Calculations on CsAl(SeO4)2 [P-3] with r2SCAN yield a minimum Se–O interatomic distance of 1.62 Å, a minimum Al–O interatomic distance of 1.89 Å and a minimum Cs–O interatomic distance of 3.12 Å.
Calculations on GeVS2 [P63/mmc] with r2SCAN yield a minimum V–S interatomic distance of 2.33 Å and a minimum Ge–S interatomic distance of 2.63 Å.
With r2SCAN, we obtain for U5Rb4O16Cl2 [P21/c] a minimum U–O interatomic distance of 1.82 Å, a minimum U–Cl interatomic distance of 2.71 Å and a minimum Rb–O interatomic distance of 2.77 Å.
With r2SCAN, we obtain for CaLaNi2Pt6B2 [Cmmm] a minimum Pt–B interatomic distance of 2.18 Å, a minimum Ni–Pt interatomic distance of 2.60 Å, a minimum Ca–Pt interatomic distance of 3.10 Å and a minimum La–Ni interatomic distance of 3.10 Å.